Within r2SCAN with spin–orbit coupling, TiNbMnFe (space group P4mm) is found to have an orbital magnetic moment of manganese with spins along the a axis of 0.002 μ_B.